{"compound": "magnesium heptaboride", "space_group": "Imma, no. 74", "system": "(010) surface plane", "method": "HSE06, as a correction to r²SCAN+rVV10", "remark": "from the mean of two faces 0.5 eV apart", "surface ionisation energy by HSE06 at the most stable face [eV]": 4.81, "surface electron affinity by HSE06 [eV]": 2.66}